DFT results

1. MoNi2Pt2 (C2/m): r2SCAN average interband dielectric loss factor ε″ over the 800–2500 nm band 60
2. monoclinic CaTi2O5 (C2): rigid-ion Morse (force field) lowest Γ-point phonon frequency excluding acoustic modes (imaginary reported as negative) 17.42 cm^-1
3. tetragonal Na2HgSe2 (I4/mmm): r²SCAN+rVV10 n(Hg 5d) per atom summed over filled states 9.9, barycentre of the filled part of the Hg 5d band referenced to the valence band edge Ev -7.01 eV, n(Se 4p) per atom summed over filled states 5.1, barycentre of the filled part of the Se 4p band referenced to the valence band edge Ev -1.58 eV
4. (101) tetragonal YScSb surface (P4/nmm), terminated by Sb over Sc: r2SCAN Sb surface-atom displacement along the outward normal, referenced to the slab center -0.14 Å